PBEsol run on Ga2Ti5N3 (space group R-3m), dilute Cr solute finished: heat of solution of Cr = 0.46 eV, heat of solution of Cr at saturation = 0.54 eV, change of volume by one atom of Cr = -4.4 Å³